DFT results

FrSrSb in P4/nmm was studied in r2SCAN+rVV10, harmonic, at constant volume, where its lattice specific heat at 298 K in the harmonic approximation (r2SCAN) equals 73.8 J/(mol K).